{"compound": "trigonal Ca₂SnZn₆", "space_group": "#164", "method": "DFT-r2SCAN", "DOS(E_F) (with SOC) [per eV per atom]": 0.32}
{"compound": "rhombohedral Co₄GaMn₂Si", "space_group": "#166", "method": "DFT-r2SCAN", "bulk modulus B_0 [GPa]": 218}
{"compound": "SrMg3Zn2", "space_group": "P6/mmm", "method": "DFT-r2SCAN", "mean Sr Bader volume [Å3]": 21.8, "mean Mg Bader volume [Å3]": 11.8, "mean Zn Bader volume [Å3]": 42.1}
{"compound": "orthorhombic Bi₄Ga₅InNP", "space_group": "#25", "system": "fixed InGa₅NPSb₄ cell", "method": "DFT-r2SCAN", "lowest optical phonon frequency at Γ (imaginary shown as negative) [cm^-1]": 26.03}
{"compound": "cubic CdSe(110)/tetragonal CdZnTe₂(112) [zincblende (110)] stack", "method": "r2SCAN+rVV10", "reversible work per unit area to separate the interface into two free surfaces [J m-2]": 0.87, "minimum atom–atom separation across the interface [Å]": 2.46, "dipole at the interface [eV]": -0.02}
{"compound": "tetragonal LiOH(001)/tetragonal LaCuOS(001) stack", "method": "r2SCAN+rVV10", "work per unit area to separate the interface into two free surfaces [J m-2]": 0.499, "closest atomic contact across the interface [Å]": 2.11, "interfacial dipole energy [eV]": -1.95}
{"compound": "LaPtZnGa2", "space_group": "Imm2", "method": "DFT-r2SCAN", "elastic stiffness constant C11 [GPa]": 158, "elastic stiffness constant C12 [GPa]": 46.3, "elastic stiffness constant C13 [GPa]": 86.9, "elastic stiffness constant C22 [GPa]": 148, "elastic stiffness constant C23 [GPa]": 83.8, "elastic stiffness constant C33 [GPa]": 142}
{"compound": "tetragonal MnPd₅Sb", "space_group": "#123", "method": "DFT-r2SCAN", "E_f [eV/atom]": -0.4}
{"compound": "monoclinic Hf₂Se₆Ti", "space_group": "#12", "method": "rev-vdW-DF2", "volume per atom [Å³ per atom]": 24}
{"compound": "tetragonal HfNiTi₄", "space_group": "#123", "method": "DFT-r2SCAN", "occupation n_5d per Hf atom": 3.3, "centre of gravity of the occupied Hf 5d states with respect to the Fermi energy [eV]": -1.53, "occupation n_3d per Ti atom": 2.9, "centre of gravity of the occupied Ti 3d states with respect to the Fermi energy [eV]": -1.43, "occupation n_3d per Ni atom": 8.8, "centre of gravity of the occupied Ni 3d states with respect to the Fermi energy [eV]": -2.55}
{"compound": "O-form phosphorus(V) oxide", "method": "DFT-r2SCAN", "E_f [eV/atom]": -2.1, "experimental value": "formation enthalpy = -2.292 eV/atom (orthorhombic, 298 K)"}
{"compound": "SiO2", "space_group": "I-42d", "system": "electrons", "method": "r2SCAN+SOC", "900 K Seebeck coefficient when doped to 1e+18 carriers per cubic centimeter [μV/K]": -560, "900 K Seebeck coefficient when doped to 1e+19 carriers per cubic centimeter [μV/K]": -362, "900 K Seebeck coefficient when doped to 1e+20 carriers per cubic centimeter [μV/K]": -176}
{"compound": "rhombohedral Sb₃ScTe₆", "space_group": "#166", "system": "electrons", "method": "r2SCAN+SOC", "remark": "The undoped crystal's own electrons and holes change the coefficient by 10 μV/K or more up to 10¹⁸ per cm³ at 600 K and up to 10¹⁹ at 900 K, and the second set's often at heavier doping and lower temperature too. Those values hang on the gap, and on giving electrons and holes the same relaxation time. r2SCAN usually makes a gap too narrow. HSE06 gives these bands a gap of 0.87 eV", "300 K Seebeck coefficient when doped to 1e+18 carriers per cubic centimeter [μV/K]": -524, "300 K Seebeck coefficient when doped to 1e+19 carriers per cubic centimeter [μV/K]": -327, "300 K Seebeck coefficient when doped to 1e+20 carriers per cubic centimeter [μV/K]": -142, "300 K Seebeck coefficient when doped to 1e+21 carriers per cubic centimeter [μV/K]": -44}
{"compound": "trigonal CdIn₁₅Se₁₆", "space_group": "#156", "method": "optB86b-vdW", "remark": "doubtful: the moment doesn't fit the electron count, so bands are partly filled on this k-mesh", "largest local magnetic moment (spin contribution) [μ_B]": 0.030}
{"compound": "cubic ordered ZnSe₀.₂₅S₀.₇₅", "space_group": "#215", "system": "Se 3d core level, reference: 2H-NbSe2, in space group 194", "method": "DFT-r2SCAN", "E_B measured from E_VBM [eV]": 53.26, "chemical shift of the core level [eV]": 0.16, "initial-state shift [eV]": -0.75, "final-state screening contribution to the chemical shift [eV]": 0.91}
{"compound": "monoclinic O₆PdSe₂", "space_group": "#14", "method": "r2SCAN+SOC", "r2SCAN-calculated gap including spin-orbit effects [eV]": 1.66}